First-principles data

formula, space group, functional, result
Pb2HfSnO6, No. 107, SevenNet-l3i5 (machine-learned potential), unit cell volume (20 atoms) 287.5 Å³
CsInBr4, No. 88, GGA-PBE, unit cell volume 1093 Å³; number of formula units Z 4
WSnS4, No. 8, r2SCAN+rVV10, unit cell volume (Z = 2) 250.9 Å³
Hg5STe4, No. 160, Stillinger-Weber (force field), conventional cell volume (hexagonal axes) 952.4 Å³; number of formula units Z 3